DFT results

We ran r2SCAN meta-GGA on a Ta-on-Zr substitution (Ta<sub>Zr</sub>) in InTiZr<sub>2</sub> [P4/mmm] (1 in 16) and found that its N(E) within ~0.4 eV of E<sub>F</sub> is 1.047 states/eV per atom.